DFT results

crystal & symmetry & system & functional & result \\
\hline
hexagonal CoGeHf & P-62m & - & r2SCAN meta-GGA & formation energy -0.57 eV per atom \\
tetragonal AsK$_2$Mg$_2$P & P4mm & Ba substituting for K (Ba$_{K}$), Wyckoff position 1b at (0.5, 0.5, 0.28), most favourable chemical potential limit for the defect & r2SCAN+rVV10 with HSE06 band edges & E$_f$(q = +1, E$_F$ = E$_{VBM}$) -1.16 eV; E$_f$(q = 0, E$_F$ = E$_{VBM}$) 1.09 eV \\